Computed values

PET-OMat-S (machine-learned potential) predicts that La₂SbSe in Imma, no. 74 has a unit-cell volume of 1018 Å³ and a number of formula units Z of 8.
r2SCAN predicts that AlMgAc₃S₇ in P6₃, no. 173 has a unit-cell volume of 598.6 Å³ and a number of atoms in the cell of 24.
PBEsol predicts that Zn₃Lu₂Si in Fmmm, no. 69 has a unit-cell volume (48 atoms) of 850.2 Å³ and a volume per atom of 17.71 Å³.
SevenNet-0 (machine-learned potential) predicts that CoCu2Al4 in R-3m has a unit-cell volume (hexagonal axes) of 289.3 Å³ and a number of formula units Z of 3.
MACE-MPA-0 (machine-learned potential) gives AlYO₃ in R3̄c, no. 167 a unit-cell volume (hexagonal axes, Z = 6) of 311.4 Å³ and a volume per atom of 10.38 Å³.
MACE-MPA-0 (machine-learned potential) gives Ru₂LaNaO₆ in P4/mmm, no. 123 a unit-cell volume (10 atoms) of 125.0 Å³.
r²SCAN+rVV10 gives BiY₃O₆ in P1, no. 1 a unit-cell volume (40 atoms) of 611.2 Å³ and a volume per atom of 15.28 Å³.
GFN1-xTB (tight binding) gives Ge₃C in P6̄m2, no. 187 a unit-cell volume (8 atoms) of 150.9 Å³.
r²SCAN+D3(BJ) predicts that MgMoN2 in R-3m has a unit-cell volume (hexagonal axes, Z = 3) of 116.6 Å³.
rev-vdW-DF2 predicts that Sn3S4Se2 in P3m1 has a unit-cell volume (9 atoms) of 216.9 Å³ and a volume per atom of 24.10 Å³.
r2SCAN predicts that SrPd2Au4 in I4/mmm has a unit-cell volume (14 atoms) of 268.4 Å³.
PBEsol predicts that ZrMg₂N₂ in P3̄m1, no. 164 has a unit-cell volume (Z = 1) of 67.50 Å³ and a volume per atom of 13.50 Å³.